First-principles data

cubic YNi7O12 [No. 204] by r2SCAN+U => mean net atomic charge of Y from Bader analysis 2.28 e, mean net atomic charge of Ni from Bader analysis 1.47 e, mean net atomic charge of O from Bader analysis -1.05 e
CsRbCuF4 [Cmcm] by r2SCAN+U => nearest-neighbour Cu–F distance 1.89 Å, nearest-neighbour Rb–F distance 2.84 Å, nearest-neighbour Cs–F distance 2.97 Å
monoclinic C6H14O9 [No. 15] by r2SCAN+rVV10 => stiffness matrix element C11 38.7 GPa, stiffness matrix element C12 23.0 GPa, stiffness matrix element C13 18.7 GPa, stiffness matrix element C22 31.4 GPa, stiffness matrix element C23 10.9 GPa, stiffness matrix element C33 29.1 GPa
tetragonal As2O2Te [No. 139] by DFT-HSE06 => DOS near E_F (about ±0.2 eV) 0.113 states/eV per atom
monoclinic LaAlSe2 [No. 4] by DFT-PBEsol => lowest optical phonon frequency at Γ (imaginary shown as negative) 69.55 cm-1
orthorhombic Sr2CoRhIn4 [No. 38] by DFT-r2SCAN => number of 3d electrons per cobalt atom in filled states 7.8, centre of gravity of the occupied Co 3d states with respect to the Fermi energy -2.06 eV, number of 4d electrons per rhodium atom in filled states 8.6, centre of gravity of the occupied Rh 4d states with respect to the Fermi energy -1.94 eV, number of 5s electrons per indium atom in filled states 1.3, centre of gravity of the occupied In 5s states with respect to the Fermi energy -5.55 eV
monoclinic La3Al2Ge4 [No. 12] by DFT-r2SCAN => (ρλ)_max (worst transport axis) 30.3 ×10⁻¹⁶ Ω m²
ZrCuSiAs-type LaZnAsO [No. 129] by DFT-r2SCAN => shear elastic modulus 41.8 GPa, Young's modulus E 106 GPa, Poisson ratio 0.27, density 6.43 g/cm³, bulk modulus under hydrostatic loading 73.2 GPa, universal anisotropy index A^U 0.48